Computed values

CrBiO3 (space group R3c) by r²SCAN => ΔEf -1.84 eV atom⁻¹
Sn2HgMgP4 (space group I-4) by MS-PBEl => ΔEf -0.16 eV atom⁻¹